We ran HSEsol on a 2D slab of Hf1 S3 Se1 Zr1 (C2/m) (3-layer) and found that its E_vac − E_VBM is 6.65 eV.
When the (10-12) surface of Mn1 O6 Pd1 Te1 (P-31c) (outermost layer 2 O, subsurface 2 O and PdTe, from the bulk band edges) is calculated with HSE, the E_vac − E_VBM is 7.55 eV.
When the (101) surface of MgGa2SnAs4 (I-42m) (ending in half a plane of Mg over As, from the bulk band edges) is calculated with r²SCAN+rVV10, the E_vac − E_VBM is 4.81 eV.
We ran HSE on the (1 1 0) surface of C2 N7 Pt1 Sr6 (P21212) (outermost layer 2 Sr, subsurface N, C, Sr, N, 2 N, N, Sr, C, N, 2 Sr, Sr, N, Sr, N and N, from the bulk band edges) and found that its E_vac − E_VBM is 3.18 eV.
When the (001) surface of HgGaGeI (Pmma) is calculated with r²SCAN+rVV10, the E_vac − E_VBM is 4.85 eV.
When the (0 1 1) surface of C9H9ClCuN5 (P-1) (outermost layer H, subsurface half a plane of H and C, from the bulk band edges) is calculated with HSE, the E_vac − E_VBM is 6.41 eV.
We ran HSE on the (1 1 4) surface of Hf3 O8 Zr1 (I-42m) (outermost layer half a plane of O, subsurface half a plane of O and 2 Hf, from the bulk band edges) and found that its E_vac − E_VBM is 9.05 eV.
We ran r²SCAN on the (1 1 0) surface of Cu2 Nb8 O21 (C2/m) (outermost layer O, subsurface O and Nb2O, from the bulk band edges) and found that its E_vac − E_VBM is 5.25 eV.
We ran HSE on the (1 0 0) surface of PZO (Amm2) (outermost layer PbO, subsurface ZrO2, from the bulk band edges) and found that its E_vac − E_VBM is 5.97 eV.
When the (1 1 0) surface of clinopyroxene NaMnGe2O6 (outermost layer O, subsurface MnO, from the bulk band edges) is calculated with HSE, the E_vac − E_VBM is 7.03 eV.
When the (100) surface of Sr2HfS4 (P21/c) is calculated with r²SCAN+rVV10, the E_vac − E_VBM is 4.87 eV.
When the (0 0 1) surface of B1 H1 O4 Zn2 (P21) (outermost layer H, subsurface O, from the bulk band edges) is calculated with r²SCAN, the E_vac − E_VBM is 7.05 eV.
We ran r²SCAN on the (10-11) surface of V2S3 (R-3c) (4.6 Å film) (remark: doubtful) and found that its E_vac − E_VBM is 5.26 eV.
We ran r²SCAN on the (1 0 0) surface of Cu1 K1 Na2 O2 (I4mm) (outermost layer Cu1 K1 Na2 O2, subsurface Cu1 K1 Na2 O2, from the bulk band edges) and found that its E_vac − E_VBM is 3.01 eV.
We ran r²SCAN+rVV10 on the (0001) surface of Ca1 S2 Tl2 (R-3m) and found that its E_vac − E_VBM is 4.42 eV.
When the (1 1 1) surface of La4 O8 Pt1 (C2/m) is calculated with r²SCAN+U+rVV10, the E_vac − E_VBM is 3.69 eV.
We ran r²SCAN+rVV10 on the (010) surface of HfS3 (Cmcm) (ending in 2 S over Hf, from the bulk band edges) and found that its E_vac − E_VBM is 6.04 eV.
We ran GGA-PBEsol on the (1 0 0) surface of Cd1 Hg1 S2 (Pna21) (3.6 Å slab) and found that its E_vac − E_VBM is 5.54 eV.
We ran r²SCAN+rVV10 on the (0 0 1) surface of O13 Sc2 Te5 (P-1) (outermost layer Te (out of TeO), subsurface O (out of TeO) and O, from the bulk band edges) and found that its E_vac − E_VBM is 5.48 eV.
When the (1 3 0) surface of Ba5 O1 S4 (I4) is calculated with r²SCAN, the E_vac − E_VBM is 4.20 eV.
We ran r²SCAN on the (10-12) surface of SrO2 (P3121) and found that its E_vac − E_VBM is 3.69 eV.
We ran r²SCAN+rVV10 on the (1 0 -1) surface of Au3 F8 (P21/c) (outermost layer F, subsurface AuF2, F and Au, from the bulk band edges) and found that its E_vac − E_VBM is 8.31 eV.
We ran HSE on the (0 0 1) surface of Hf2 Mg1 O5 (Cmcm) (outermost layer O, subsurface HfO, from the bulk band edges) and found that its E_vac − E_VBM is 7.43 eV.
When the (0 0 1) surface of Ag1 Ga1 S4 Zn2 (I-42m) (outermost layer half a plane of Zn, subsurface 2 S, from the bulk band edges) is calculated with HSE, the E_vac − E_VBM is 6.20 eV.
We ran r²SCAN+rVV10 on the (1 1 0) surface of Al1 Cu1 N4 Si2 (I-4) and found that its E_vac − E_VBM is 5.13 eV.
When the (1 0 1) surface of Cs6 Ga1 Sb4 Tl1 (P21/m) is calculated with r²SCAN, the E_vac − E_VBM is 2.54 eV.
We ran r²SCAN on the (10-2) surface of CaZrGeO5 (P-1) (ending in O over O and O, from the bulk band edges) and found that its E_vac − E_VBM is 8.10 eV.
We ran mTASK on a sheet of SiSSe (P21/c) (3 layers) and found that its E_vac − E_VBM is 6.62 eV.
When the (0 1 1) surface of rubidium dihydrogen phosphite (P21/c) (outermost layer H, subsurface H and O, from the bulk band edges) is calculated with r²SCAN, the E_vac − E_VBM is 6.80 eV.
We ran r²SCAN on the (0 0 1) surface of CuAu-ordered GaAlAs2 (outermost layer half a plane of Ga, subsurface As, from the bulk band edges) and found that its E_vac − E_VBM is 5.11 eV.
When the (110) surface of YMn3Al4O12 (Im-3) (ending in 2 O over O, from the bulk band edges) is calculated with r²SCAN+U, the E_vac − E_VBM is 7.50 eV.
When the (311) surface of CuFeCr4S8 (F-43m) (ending in 2 S (out of 3 S) over S and Fe, from the bulk band edges) is calculated with r²SCAN, the E_vac − E_VBM is 5.67 eV.